Simulation summary

r2SCAN shifted to the HSE06 gap predicts that As1 H1 Sr1 (R3m) has a refractive index for 589 nm light polarised normal to the c axis of 2.86 and an index of refraction for c-polarized light (589 nm) of 2.70. DFT (r2SCAN) predicts that Co3 Ga1 Tb3 (Cmcm) has a volume of 19 Å3/atom. hybrid DFT (HSE06) gives S5 Ta3 (P1) a calculated bandgap energy of 0.0 eV. DFT (r2SCAN) predicts that Ba3Ru2O7 (I4/mmm) (remark: the magnetic order is undecided) has a magnetic moment per atom of 0.3 Bohr magnetons per atom. AFQMC on cohesion (with the RPA's size correction) predicts that Al1 Cd1 Ga1 Se4 (I-4) has an AFQMC atomization energy per atom of 3.455 eV per atom and a relative correlation contribution to the cohesive energy of 40 %. HSE06 + SOC gives a GaSb/GaP₀.₁₂₅Sb₀.₈₇₅ heterostructure, pseudomorphic on GaSb(001) a barrier height for electrons going from GaSb to GaP₀.₁₂₅Sb₀.₈₇₅ of -0.103 eV, a barrier height for holes going from GaSb to GaP₀.₁₂₅Sb₀.₈₇₅ of 0.009 eV, a calculated band gap of GaSb of 0.589 eV and a calculated band gap of GaP₀.₁₂₅Sb₀.₈₇₅ of 0.495 eV. DFT (r2SCAN) gives the (041) surface plane of Ac1 Cu1 Mg2 (Cmcm) a surface formation energy of 0.9 J m⁻². DFT (r2SCAN) gives O6 Ru1 Sb1 Sc1 (P4₂nm) an electron mass m* in the basal (ab) plane of 3.4 m0 and a c-axis electron effective mass of 12 m0.